DFT-r2SCAN run on Ba3CaTe2Se2 [Cmmm] finished: volume = 38.0 Å³/atom
r2SCAN shifted to the HSE06 gap run on Ag2CuRhF6 [P21/c] finished: refractive index at 589 nm (nearly perpendicular to the ab plane) = 4.81, refractive index at 589 nm (at 6° from a) = 4.80, refractive index at 589 nm (along b) = 4.88
DFT-r2SCAN run on La₂AgAu₄Ga₃ [P4̄m2] finished: width of hyperbolic range = 0.00 eV, mean interband ε2 from 800 to 2500 nm = 38
DFT-r2SCAN run on Pu₅Ru₃ [I4/mcm] finished: colour CIELAB (L*) = 82, colour CIELAB (a*) = 1, colour CIELAB (b*) = 3, colour CIELAB (C*) = 3
DFT-r2SCAN run on KV2SbO8 [C2/m] finished: electrons per atom (filled shells, K 3p) = 6.0, band centre from the valence band top (filled shells, K 3p) = -10.60 eV, electrons per atom (filled shells, V 3d) = 2.9, band centre from the valence band top (filled shells, V 3d) = -2.87 eV, electrons per atom (filled shells, Sb 5s) = 0.6, band centre from the valence band top (filled shells, Sb 5s) = -7.90 eV
r2SCAN+rVV10 run on Cu2HgSnTe2Se2 [C2], (001) surface, ending in half a plane of Hg over Te finished: tensile surface stress averaged over directions = 0.3 N/m
DFT-r2SCAN run on NdBC [P2₁2₁2₁] finished: electrons per atom (filled shells, Nd 5d) = 1.9, band centre from the Fermi level (filled shells, Nd 5d) = -3.09 eV, electrons per atom (filled shells, B 2p) = 2.4, electrons per atom (filled shells, C 2p) = 3.3, band centre from the Fermi level (filled shells, C 2p) = -4.34 eV
r2SCAN+U run on Ca₃V₂O₇ [Cm] finished: spontaneous polarisation = 8.5 μC/cm²
DFT-HSE06 run on YMo₂SbO₉ [C2/c], missing oxygen atom (v_O), Wyckoff site 8f, x = 0.08, y = 0.01, z = 0.9 finished: transition level above valence band (+2/+1) = 2.35 eV, transition level below conduction band (+2/+1) = 1.88 eV, transition level above valence band (+1/0) = 3.58 eV, transition level below conduction band (+1/0) = 0.65 eV, transition level above valence band (0/-1) = 3.84 eV, transition level below conduction band (0/-1) = 0.38 eV
DFT-r2SCAN run on IrNiO4, (001) film, about 10 Å thick (on the ordered crystal's own axes) finished: calculated band gap = 0.00 eV
DFT-r2SCAN run on NiIrGa₂ [P4/mmm] finished: formation energy = -0.38 eV/atom
DFT-r2SCAN run on Ti₂Co₃NiSi₄ [C222] finished: calculated band gap = 0.00 eV
DFT-r2SCAN run on Y₂RuIr₃P₄ [P4̄m2] finished: bulk modulus = 198 GPa
PBEsol+DMFT run on CsMnCl₃ [Pm3̄m], neutral hydrogen at an interstitial site (Hᵢ), simulation box of 30 atoms finished: largest lasting moment of a d shell in the paramagnet = 4.863 μB, largest instantaneous moment of a d shell = 4.877 μB
DFT-r2SCAN run on Ca₆RhAg₂ [P6̄2m] finished: nearest neighbours (Ca–Rh) = 2.95 Å, nearest neighbours (Ca–Ag) = 3.19 Å
DFT-PBEsol run on Ba₂HfS₂Se₂ [I4/mmm] (remark: without LO-TO splitting) finished: highest zone-center phonon = 360 cm-1
DFT-r2SCAN run on Sc₅Sb₂As [Pnma] finished: nearest neighbours (Sc–As) = 2.67 Å, nearest neighbours (Sc–Sb) = 2.93 Å
DFT-r2SCAN run on LaRu6Ge3Si [P-6m2] finished: shear modulus = 91.2 GPa, Young's modulus = 238 GPa, Poisson ratio = 0.30, density = 9.63 g/cm³, hydrostatic bulk modulus = 202 GPa, universal anisotropy index = 0.20
DFT-r2SCAN run on PtZn₃ [I4/mmm], (100) facet, 3.7 Å thick film finished: mean distance to the nearest neighbour = 2.503 Å, distance between the film's outermost nuclei = 3.995 Å, shortest distance between two atoms = 2.455 Å
DFT-r2SCAN run on CaRhZn [Imma] finished: formation energy = -0.51 eV/atom
DFT-HSE06 run on Rh2CoSb [I4/mmm], (100) surface, 5.9 Å film finished: calculated band gap = 0.00 eV
DFT-r2SCAN run on K2O [Pnma] finished: electronic permittivity by r2SCAN = 3.02
DFT-r2SCAN run on RhInSn₂ [Cmcm] finished: absorption of a small sphere in water (400 to 700 nm) = 11 μm²/μm³, absorption of a small sphere in water (700 to 1350 nm) = 3.6 μm²/μm³
DFT-r2SCAN run on K₂Cu₃Ge₅O₁₄ [P1̄] finished: energy above hull = 27 meV/atom, cohesive energy = 4.62 eV/atom, density = 4.36 g/cm³